First-principles data

With r²SCAN+rVV10, we obtain for Ge₅Te₄S (Imm2) (remark: has imaginary modes) a minimum phonon frequency (negative if imaginary) of -69 cm-1, a highest phonon frequency ω_max of 244 cm-1 and a highest zone-center longitudinal optical phonon frequency of 229 cm-1.
Calculations on BaCuScTeSe2 (Cmcm) with r²SCAN+rVV10 (remark: has imaginary modes) yield a minimum phonon frequency (negative if imaginary) of -24 cm-1, a highest phonon frequency ω_max of 255 cm-1 and a highest zone-center longitudinal optical phonon frequency of 255 cm-1.